According to r²SCAN+rVV10, AgCl₆U in No. 12 has a Pugh's ratio B/G of 2.17, a longitudinal sound velocity of 2.61 km/s, a shear-wave speed cs of 1.40 km/s, an average sound speed v_avg of 1.56 km/s, a Debye temp. of 155 K and a minimal lattice thermal conductivity (k_min) of 0.33 W/m-K.

At the r2SCAN level, Ca₂IrPt₃Si₄ in No. 115 (remark: metallic, and in good metals electrons carry most of the heat) shows a Pugh's ratio B/G of 2.24, a longitudinal sound velocity of 5.05 km/s, a shear-wave speed cs of 2.67 km/s, an average sound speed v_avg of 2.99 km/s, a Debye temp. of 346 K and a minimal lattice thermal conductivity (k_min) of 0.87 W/m-K.

According to r²SCAN+rVV10, antimony sulfobromide in No. 62 has a Pugh's ratio B/G of 1.81, a longitudinal sound velocity of 2.93 km/s, a shear-wave speed cs of 1.65 km/s, an average sound speed v_avg of 1.84 km/s, a Debye temp. of 183 K and a minimal lattice thermal conductivity (k_min) of 0.39 W/m-K.

At the r2SCAN level, Mg8Rh in I4/mmm (remark: metallic, and in good metals electrons carry most of the heat) shows a Pugh's ratio B/G of 1.83, a longitudinal sound velocity of 5.49 km/s, a shear-wave speed cs of 3.09 km/s, an average sound speed v_avg of 3.43 km/s, a Debye temp. of 376 K and a minimal lattice thermal conductivity (k_min) of 0.88 W/m-K.